tetragonal Nb2Co2Zn in P4/mbm | r2SCAN meta-GGA | bulk modulus 174 GPa
tetragonal LaMgPH2 in P4mm | r2SCAN shifted to the HSE06 gap | theoretical onset–gap separation (E_onset − E_gap) 0.22 eV | direct-transition absorption onset at α = 10 × 10⁴ cm⁻¹ 2.34 eV | α at 589 nm (direct transitions only) 5.1 per μm | ideal PCE at 0.5 μm absorber thickness (direct transitions only) 21.1 %
cubic LiTiRhPb in F-43m, +1% uniaxial strain parallel to [001] | PET-OMat-S (machine-learned potential) | mean atomic volume 16.4 Å³/atom
PtZnGa in P42/mmc | r2SCAN meta-GGA | D(EF) with spin-orbit interaction 0.37 per eV per atom
triclinic Ti6O7 in P-1 | HSE06 hybrid DFT | theoretical band-gap energy 0.00 eV
tetragonal RaBe2N2 in I4/mcm | r2SCAN meta-GGA | convex hull distance ΔE_hull 0.0 meV/atom | crystal binding energy relative to isolated atoms 4.77 eV/atom | ρ 6.34 g/cm3 | formation energy E_f calculated with spin–orbit coupling (SOC) -1.043 eV/atom
monoclinic Ca2LaSbO6 in P21/c | r2SCAN shifted to the HSE06 gap | refractive index n for 589 nm light polarised almost normal to the a–b plane 1.89 | refractive index at 589 nm in a direction 4° from the a axis 1.92 | refractive index along the b axis at 589 nm 1.93
Ca4LaMg5 in P4/mmm | r2SCAN meta-GGA | Fermi-level density of states 0.80 per eV per atom
monoclinic YAu6In in C2/m | r2SCAN meta-GGA | mean atomic volume 19.1 Å³/atom
orthorhombic Sc6In5Sn in Immm | r2SCAN meta-GGA | Sc 3d PDOS at EF (states/eV/Sc atom) 0.82 | In 5s PDOS at EF (states/eV/In atom) 0.029 | In 5p PDOS at EF (states/eV/In atom) 0.20 | Sn 5s PDOS at EF (states/eV/Sn atom) 0.028 | Sn 5p PDOS at EF (states/eV/Sn atom) 0.18
monoclinic Cs2AuCuTeSe in Cm, superlattice, 1/1 stacking | SOGGA (remark: doubtful: it includes the strain energy of another functional's geometry) | E_form -0.59 eV/atom
HfN (100) (Fm-3m)/AgInTe2 (110) (I-42d) interface, lattice match 2 | r2SCAN+rVV10 | closest atomic contact across the interface 2.93 Å | interface dipole -2.06 eV